DFT results

Q: What does PBEsol give for CdZnHfSe<sub>4</sub> (I-4)?
A: The unit cell volume (Z = 2) is 377.6 Å³.

Task: estimate the PBEsol result for Li<sub>2</sub>CaY<sub>3</sub>S<sub>6</sub> (C2/m).
Answer: cell volume (Z = 2) 485.9 Å³